DFT results

Compound & Symmetry & Functional & Magnetisation with spins free to turn [T] & Net moment per magnetic atom with spins free to turn [μB] \\
\hline
Fe$_{12}$ThO$_{20}$ & F23 & r²SCAN+U & 0.00 & 0.00 \\